Computed values

## PmGdV2O8 (space group I-4m2)
r2SCAN meta-GGA results
energy of formation: -3.26 eV per atom